First-principles data

Q: What does derived from perturbation theory for the dielectric response (r²SCAN) give for NaBiSn2Te4 (space group C2/m)?
A: The maximum refractive index n over all polarization directions is 5.50 and the ⟨Z*⟩(Bi) is 8.36 e.

Q: What does r2SCAN meta-GGA give for U2WC3 (space group P63/mmc)?
A: The ΔH_f is -0.26 eV/atom.